Computed values

r2SCAN run on Cs₂U₂O₇ (001) (space group C2/m, no. 12), Cs-terminated, with O beneath, from the bulk band edges finished: surface ionization potential = 4.11 eV
PBEsol run on Ba₂TiSe₄ (100) (space group I4/mmm, no. 139), 9.8 Å thick finished: surface ionization potential = 4.33 eV
r2SCAN run on CsScS₂ (010) (space group C2/c, no. 15) finished: surface ionization potential = 5.11 eV
r2SCAN run on SrMg₂UN₄ (101) (space group I-42m, no. 121) finished: surface ionization potential = 2.65 eV
r2SCAN run on SrAl₄O₇ (210) (space group Pmn2₁, no. 31), O-terminated, with Al beneath, from the bulk band edges finished: surface ionization potential = 9.11 eV
HSE06 run on Ba3Si4P6 (space group P21/m), (011) surface, ending in 2 Ba over Si, from the bulk band edges finished: surface ionization potential = 3.76 eV
HSE06 run on Er₂Cu₂O₅ (100) (space group Pna2₁, no. 33), terminated by a half layer of O, with Cu, Er, a half layer of O, O, 2 O, Er, Cu, Cu, Er, 2 O, O, 2 O, Er, Cu, Cu, Er, 2 O, O, 2 O, Er, Cu, Cu, Er, 2 O and O beneath, from the bulk band edges (remark: 4f levels left out) finished: surface ionization potential = 6.71 eV
HSE06 run on hexagonal perovskite RbNiCl₃ (21-30), Cl-terminated, with Cl, Rb and Cl beneath, from the bulk band edges finished: surface ionization potential = 7.64 eV
r2SCAN run on ScAlTeO₆ (110) (space group P4₂nm, no. 102) finished: surface ionization potential = 7.34 eV
r2SCAN run on Gd₅Y₁₁O₂₄ (-311) (space group P1, no. 1), terminated by 3 O, with 3 O, 3 O, 3 O and Gd₃Y₃ beneath, from the bulk band edges finished: surface ionization potential = 5.95 eV
HSE06 run on double perovskite Ba₂ZnWO₆ (111), terminated by a half layer of Zn, with BaO₃ beneath, from the bulk band edges finished: surface ionization potential = 5.49 eV
r2SCAN run on NaGeRuO₅ (110) (space group C2/c, no. 15) finished: surface ionization potential = 5.66 eV
HSE06 run on Ba2YAg5S6 (space group C2/m), (010) surface, ending in Ba2YAg5S6 over Ba2YAg5S6, from the bulk band edges finished: surface ionization potential = 5.04 eV
HSE12s run on Li₂NbVSe₄ (11-20) (space group P-6m2, no. 187), 8.6 Å thick (remark: doubtful) finished: surface ionization potential = 4.68 eV
HSE06 run on Mg₂RuO₄ (100) (space group P4₁22, no. 91), terminated by a half layer of O, with 2 Mg beneath, from the bulk band edges finished: surface ionization potential = 4.33 eV
r2SCAN run on GaAl₄P₅ (152) (space group Imm2, no. 44), GaAl₄P₅-terminated, with GaAl₄P₅ beneath, from the bulk band edges finished: surface ionization potential = 5.87 eV